First-principles data

| Formula | Symmetry | Functional | Result |
|---|---|---|---|
| hexagonal Au2Ga2Sb | P6_3/mmc | r²SCAN | energy above hull 56 meV/atom; cohesive energy 3.15 eV/atom; states at Fermi level 0.34 per eV per atom; unenhanced Sommerfeld coefficient 3.95 mJ/(mol K²); density 10.38 g/cm³; formation energy with spin-orbit coupling -0.151 eV/atom |
| tetragonal Ti3NiGa2 | P4/mmm | r²SCAN | energy above hull 72 meV/atom; cohesive energy 4.52 eV/atom; states at Fermi level 0.68 per eV per atom; unenhanced Sommerfeld coefficient 9.54 mJ/(mol K²); density 6.41 g/cm³ |
| tetragonal YMnPdSi2 | I-4m2 | r²SCAN | energy above hull 0.0 meV/atom; cohesive energy 4.99 eV/atom; states at Fermi level 0.31 per eV per atom; unenhanced Sommerfeld coefficient 3.70 mJ/(mol K²); density 6.00 g/cm³ |
| monoclinic Ba2Mg3Ga2 | C2/m | r²SCAN | energy above hull 45 meV/atom; cohesive energy 2.41 eV/atom; states at Fermi level 0.46 per eV per atom; unenhanced Sommerfeld coefficient 7.63 mJ/(mol K²); density 3.83 g/cm³ |
| tetragonal MgCuZn | P-4m2 | r²SCAN | energy above hull 25 meV/atom; cohesive energy 2.54 eV/atom; states at Fermi level 0.24 per eV per atom; unenhanced Sommerfeld coefficient 1.71 mJ/(mol K²); density 5.69 g/cm³ |
| SrPd2Bi2 | P4/nmm | r2SCAN+rVV10 | energy above hull 6 meV/atom; cohesive energy 3.82 eV/atom; states at Fermi level 0.45 per eV per atom; unenhanced Sommerfeld coefficient 5.30 mJ/(mol K²); density 9.48 g/cm³; formation energy with spin-orbit coupling -0.587 eV/atom |
| orthorhombic ZrRhP | Pnma | r²SCAN | energy above hull 0.0 meV/atom; cohesive energy 6.23 eV/atom; states at Fermi level 0.08 per eV per atom; unenhanced Sommerfeld coefficient 0.54 mJ/(mol K²); density 8.15 g/cm³ |
| rhombohedral Ti3Nb3Ir2 | R32 | r²SCAN | energy above hull 0.0 meV/atom; cohesive energy 6.53 eV/atom; states at Fermi level 0.60 per eV per atom; unenhanced Sommerfeld coefficient 11.36 mJ/(mol K²); density 10.3 g/cm³; formation energy with spin-orbit coupling -0.592 eV/atom |
| tetragonal LaRhPO | P4/nmm | r²SCAN | energy above hull 0.0 meV/atom; cohesive energy 6.16 eV/atom; states at Fermi level 0.31 per eV per atom; unenhanced Sommerfeld coefficient 2.96 mJ/(mol K²); density 6.86 g/cm³ |
| rhombohedral SrScAu4Zn2 | R-3m | r²SCAN | energy above hull 102 meV/atom; cohesive energy 3.38 eV/atom; states at Fermi level 0.44 per eV per atom; unenhanced Sommerfeld coefficient 8.32 mJ/(mol K²); density 10.69 g/cm³; formation energy with spin-orbit coupling -0.591 eV/atom |
| orthorhombic U3Cu4Ge4 | Immm | r²SCAN | energy above hull 0.0 meV/atom; cohesive energy 4.68 eV/atom; states at Fermi level 0.45 per eV per atom; unenhanced Sommerfeld coefficient 11.7 mJ/(mol K²); density 10.51 g/cm³; formation energy with spin-orbit coupling -0.362 eV/atom |
| tetragonal Pd3Al | I4/mcm | r²SCAN | energy above hull 12 meV/atom; cohesive energy 4.61 eV/atom; states at Fermi level 0.41 per eV per atom; unenhanced Sommerfeld coefficient 3.88 mJ/(mol K²); density 9.88 g/cm³ |
| orthorhombic V4C3 | Cmmm | r²SCAN | energy above hull 64 meV/atom; cohesive energy 6.51 eV/atom; states at Fermi level 0.61 per eV per atom; unenhanced Sommerfeld coefficient 10.01 mJ/(mol K²); density 5.77 g/cm³ |
| tetragonal Ba4SbAs2 | I-42d | r2SCAN+rVV10 | energy above hull 53 meV/atom; cohesive energy 3.84 eV/atom; states at Fermi level 1.14 per eV per atom; unenhanced Sommerfeld coefficient 18.90 mJ/(mol K²); density 5.30 g/cm³; formation energy with spin-orbit coupling -1.302 eV/atom |
| tetragonal Sr2Au3Zn4Al | P-4m2 | r²SCAN | energy above hull 39 meV/atom; cohesive energy 2.83 eV/atom; states at Fermi level 0.48 per eV per atom; unenhanced Sommerfeld coefficient 11.3 mJ/(mol K²); density 8.38 g/cm³; formation energy with spin-orbit coupling -0.512 eV/atom |
| tetragonal La3Co2B2N3 | I4/mmm | r²SCAN | energy above hull 23 meV/atom; cohesive energy 5.88 eV/atom; states at Fermi level 0.23 per eV per atom; unenhanced Sommerfeld coefficient 5.4 mJ/(mol K²); density 7.14 g/cm³ |